Calculated properties

r2SCAN+D3(BJ) run on RbKCa2Sb2 (P4mm) finished: mean electronic dielectric constant ε_∞ = 5.431, isotropically averaged refractive index n(λ → ∞) = 2.330
DFT-PBEsol run on As3Mg4Rb (P4/mmm, tetragonal) (remark: doubtful) finished: mean electronic dielectric constant ε_∞ = 7.830, average lattice thermal conductivity at room temperature = 1.853 W/(m·K), lattice thermal conductivity perpendicular to the c axis at room temperature = 2.555 W/(m·K), phonon thermal conductivity along the c-axis at room temperature = 0.448 W/(m·K), isotropic average of the lattice thermal conductivity tensor at room temperature in the absence of isotopic disorder = 1.908 W/(m·K), isotropically averaged refractive index n(λ → ∞) = 2.798
DFT-PBEsol run on HgO6Ti2Zn (R3, rhombohedral) finished: mean electronic dielectric constant ε_∞ = 6.540, isotropically averaged refractive index n(λ → ∞) = 2.557, linear birefringence (e-ray index minus o-ray index) = -0.191
HLE16 run on silver aluminum disulfide (AgAlS2) (P3m1, trigonal), under biaxial strain of +1.5% in the (11-20) plane finished: mean electronic dielectric constant ε_∞ = 5.580, isotropically averaged refractive index n(λ → ∞) = 2.362 [measured: unstrained AgAlS2 (chalcopyrite, I-42d): refractive index = 2.3]
BLYP+U run on Ca2SiTe4 (I-42m) finished: mean electronic dielectric constant ε_∞ = 4.976, isotropically averaged refractive index n(λ → ∞) = 2.231
DFT-PBEsol run on CdHg2S6Zn3 (P1, triclinic) (remark: doubtful) finished: mean electronic dielectric constant ε_∞ = 7.251, isotropically averaged refractive index n(λ → ∞) = 2.693
DFT-PBEsol run on B2PbSe4 (I422, tetragonal) finished: mean electronic dielectric constant ε_∞ = 10.08, isotropically averaged refractive index n(λ → ∞) = 3.175, linear birefringence (e-ray index minus o-ray index) = -0.090
DFT (r2SCAN) run on Mg3S4TeZn2 (P1, triclinic) finished: mean electronic dielectric constant ε_∞ = 4.758, isotropically averaged refractive index n(λ → ∞) = 2.181
SG4 run on PdRb2Te2 (Immm, orthorhombic) (remark: doubtful) finished: mean electronic dielectric constant ε_∞ = 7.614, isotropically averaged refractive index n(λ → ∞) = 2.759
EV93 run on O8Sr3Ta2 (R-3m, rhombohedral), with the lattice vectors of Ba3Ta2O8 finished: mean electronic dielectric constant ε_∞ = 3.235, isotropically averaged refractive index n(λ → ∞) = 1.799, linear birefringence (e-ray index minus o-ray index) = 0.036
r2SCAN+D3(BJ)-ATM run on AlGa3S6 (P1) finished: mean electronic dielectric constant ε_∞ = 5.202, isotropically averaged refractive index n(λ → ∞) = 2.281
DFT (LDA) run on B2Al2P3As (P3m1) (remark: doubtful) finished: mean electronic dielectric constant ε_∞ = 10.11, isotropically averaged refractive index n(λ → ∞) = 3.180